First-principles data

1. AuO8RuS2 in P-1: r²SCAN DOS effective mass md* of the conduction band 18 mₑ, effective DOS Nc (T = 300 K) 2e+21 per cm³, energy distance to the next-lowest conduction band with the same spin orientation 1.11 eV, hole effective mass 8.6 mₑ, hole DOS mass mdh 9.0 mₑ, effective valence band density of states (300 K) 6.8e+20 per cm³
2. FMnP in P-1: r²SCAN DOS effective mass md* of the conduction band 1.3 mₑ, effective DOS Nc (T = 300 K) 3.9e+19 per cm³, energy distance to the next-lowest conduction band with the same spin orientation 1.78 eV, hole effective mass 0.75 mₑ, hole DOS mass mdh 2.9 mₑ, effective valence band density of states (300 K) 1.3e+20 per cm³
3. Dy2ErTe6Tl3 in C2/m: r²SCAN+rVV10 DOS effective mass md* of the conduction band 3.0 mₑ, effective DOS Nc (T = 300 K) 1.3e+20 per cm³, spacing of the two lowest CBs 0.09 eV, hole effective mass 0.22 mₑ, hole DOS mass mdh 0.22 mₑ, effective valence band density of states (300 K) 2.5e+18 per cm³
4. BaO8SiV2 in C2/m: r²SCAN DOS effective mass md* of the conduction band 4.0 mₑ, effective DOS Nc (T = 300 K) 2e+20 per cm³, spacing of the two lowest CBs 0.14 eV, hole effective mass 2.7 mₑ, hole DOS mass mdh 4.0 mₑ, effective valence band density of states (300 K) 2e+20 per cm³
5. Cs2F6GaK in Fm-3m: r²SCAN DOS effective mass md* of the conduction band 0.48 mₑ, effective DOS Nc (T = 300 K) 8.4e+18 per cm³, spacing of the two lowest CBs 1.53 eV, hole effective mass 23 mₑ, hole DOS mass mdh 41 mₑ, effective valence band density of states (300 K) 6.7e+21 per cm³
6. Na2YNpTe4 in P2/m: r²SCAN+rVV10 DOS effective mass md* of the conduction band 0.99 mₑ, effective DOS Nc (T = 300 K) 2.5e+19 per cm³, energy distance to the next-lowest conduction band with the same spin orientation 0.00 eV, hole effective mass 1.1 mₑ, hole DOS mass mdh 1.2 mₑ, effective valence band density of states (300 K) 3.4e+19 per cm³
7. K2O12ThW3 in R-3m: r²SCAN DOS effective mass md* of the conduction band 7.4 mₑ, effective DOS Nc (T = 300 K) 5.1e+20 per cm³, spacing of the two lowest CBs 0.00 eV, hole effective mass 2.2 mₑ, hole DOS mass mdh 6.8 mₑ, effective valence band density of states (300 K) 4.5e+20 per cm³
8. C12H12O3S in P-1: r²SCAN+rVV10 DOS effective mass md* of the conduction band 6.4 mₑ, effective DOS Nc (T = 300 K) 4.1e+20 per cm³, spacing of the two lowest CBs 0.07 eV, hole effective mass 7.1 mₑ, hole DOS mass mdh 7.2 mₑ, effective valence band density of states (300 K) 4.8e+20 per cm³
9. Ba3Se2S in P-3m1: r²SCAN+rVV10 DOS effective mass md* of the conduction band 1.0 mₑ, effective DOS Nc (T = 300 K) 2.7e+19 per cm³, spacing of the two lowest CBs 1.40 eV, hole effective mass 0.94 mₑ, hole DOS mass mdh 2.0 mₑ, effective valence band density of states (300 K) 6.9e+19 per cm³
10. InS in Immm: r²SCAN+rVV10 DOS effective mass md* of the conduction band 0.52 mₑ, effective DOS Nc (T = 300 K) 9.3e+18 per cm³, spacing of the two lowest CBs 1.67 eV, hole effective mass 0.50 mₑ, hole DOS mass mdh 3.5 mₑ, effective valence band density of states (300 K) 1.6e+20 per cm³
11. Ce2O7Zr2 pyrochlore: r²SCAN+U DOS effective mass md* of the conduction band 6.3 mₑ, effective DOS Nc (T = 300 K) 3.9e+20 per cm³, energy distance to the next-lowest conduction band with the same spin orientation 0.00 eV, energy of the opposite-spin conduction band minimum above the CBM 0.03 eV, hole DOS mass mdh 17 mₑ, effective valence band density of states (300 K) 1.7e+21 per cm³
12. Mo4Na5O16Tb in I41/a: r²SCAN DOS effective mass md* of the conduction band 4.2 mₑ, effective DOS Nc (T = 300 K) 2.2e+20 per cm³, spacing of the two lowest CBs 0.02 eV, hole effective mass 12 mₑ, hole DOS mass mdh 13 mₑ, effective valence band density of states (300 K) 1.1e+21 per cm³
13. AgBiMo2O8 in I-4m2: r²SCAN DOS effective mass md* of the conduction band 2.5 mₑ, effective DOS Nc (T = 300 K) 9.6e+19 per cm³, spacing of the two lowest CBs 0.65 eV, hole effective mass 3.7 mₑ, hole DOS mass mdh 4.8 mₑ, effective valence band density of states (300 K) 2.6e+20 per cm³
14. AsAuCsRb in Ama2: r²SCAN+rVV10 DOS effective mass md* of the conduction band 1.0 mₑ, effective DOS Nc (T = 300 K) 2.7e+19 per cm³, spacing of the two lowest CBs 0.30 eV, hole effective mass 2.0 mₑ, hole DOS mass mdh 2.0 mₑ, effective valence band density of states (300 K) 7.1e+19 per cm³
15. Sc2Se6Tl3Tm in C2/m: r²SCAN+rVV10 DOS effective mass md* of the conduction band 4.4 mₑ, effective DOS Nc (T = 300 K) 2.3e+20 per cm³, spacing of the two lowest CBs 0.01 eV, hole effective mass 0.27 mₑ, hole DOS mass mdh 0.32 mₑ, effective valence band density of states (300 K) 4.5e+18 per cm³
16. C11H12Cl2 in P-1: r²SCAN+rVV10 DOS effective mass md* of the conduction band 9.2 mₑ, effective DOS Nc (T = 300 K) 7e+20 per cm³, spacing of the two lowest CBs 0.11 eV, hole effective mass 7.7 mₑ, hole DOS mass mdh 8.6 mₑ, effective valence band density of states (300 K) 6.3e+20 per cm³